DFT results

monoclinic Sr2YSbO6 (space group P2_1/c), point defect Sr(Y) by hybrid DFT (HSE06) → (+1/0) defect level above the top of the valence band 0.71 eV, (+1/0) defect level below the bottom of the conduction band 5.07 eV, (0/−1) defect level above the top of the valence band 0.71 eV, (0/−1) defect level below the bottom of the conduction band 5.06 eV
orthorhombic SrSc2S4 (space group Pnma), point defect Li(Sr) by DD-RSH-CAM (remark: further charges may be stable) → (+1/−1) defect level above the top of the valence band 0.25 eV, (+1/−1) defect level below the bottom of the conduction band 2.51 eV